First-principles data

Q: What does r2SCAN+rVV10 give for NdMg2(100) [Fd-3m] on trichromium silicide (100) [Pm-3n]?
A: The work of separation is 3.00 J m⁻², the shortest interatomic distance across the interface is 2.74 Å and the work function of NdMg2 minus that of Cr3Si is -1.72 eV.

Task: estimate the r2SCAN+rVV10 with HSE06 band edges result for a magnesium oxide (100) [Fm-3m]/silver aluminate (10-10) [P6_3/mmc] junction.
Answer: VBO (MgO − AgAlO2) 0.106 eV and CBO (MgO − AgAlO2) 3.92 eV

Q: What does r²SCAN give for Ti3V3N (Fd-3m)?
A: The bare conduction-electron plasma energy Ep is 2.00 eV, the energy of the lowest plasmon mode is 12.15 eV, the opaque-surface solar absorptance α_sol is 38 %, the light transmittance τv of a 10 nm layer is 16 % and the average interband ε₂ between 800 and 2500 nm is 53.

Task: estimate the r²SCAN result for monoclinic Ca2Zr3O8 (C2/m, monoclinic) (at 300 K).
Answer: lattice contribution to the thermal conductivity 6.3 W m⁻¹ K⁻¹, kL (no isotope scattering) 6.3 W m⁻¹ K⁻¹, κph with boundary scattering for 100 nm grains 4.1 W m⁻¹ K⁻¹, lattice component of thermal diffusivity 2.8 mm²/s, isochoric heat capacity Cv 2.27 MJ/(m³ K) and anharmonic phonon linewidth as a percentage of phonon frequency (weighted by heat capacity) 2.1

Q: What does r2SCAN+rVV10 give for recoil-free γ-ray resonance absorption by neptunium-237 in rhombohedral K4Np3PuS8 (R-3m, rhombohedral)?
A: The isomeric shift of Np referred to NpAl2 is 22 mm/s.

Q: What does r²SCAN give for BaSrLaBiO6 (P-1)?
A: The Bi–O nearest-neighbor distance is 2.11 Å, the La–O nearest-neighbor distance is 2.35 Å, the Sr–O nearest-neighbor distance is 2.55 Å and the Ba–O nearest-neighbor distance is 2.67 Å.

Q: What does r2SCAN+rVV10 give for molybdenum disilicide (001) [I4/mmm] on boron(01-12) [R-3m]?
A: The shortest interatomic distance across the interface is 1.91 Å and the interface dipole is -0.32 eV.

Task: estimate the r2SCAN+rVV10 result for monoclinic NiRh3Se8 (C2/m, monoclinic).
Answer: magnetization M 0.0 μB per atom

Task: estimate the GGA-PBEsol result for WMoSiGe3 (Amm2).
Answer: softest optical mode frequency at q = 0 (negative if unstable) 137.1 cm^-1, electron-phonon coupling strength λ 0.104 and electronic mean free path at room temperature 22.14 nm

Q: What does r²SCAN give for rhombohedral PaSc3Tc3 (R3m, rhombohedral)?
A: The small-sphere absorption in water over the 400–700 nm range is 9.2 μm²/μm³ and the small-sphere absorption in water over the 700–1350 nm range is 3.6 μm²/μm³.

Q: What does r²SCAN give for Ca6Te2S3Se (C2)?
A: The static dielectric constant κ is 13.

Q: What does r2SCAN+rVV10 give for Y3SnSe2 (C2/c)?
A: The real part ε1 of the complex permittivity for 633 nm light is 5.9 and the imaginary part of the dielectric function at 633 nm is 8.9.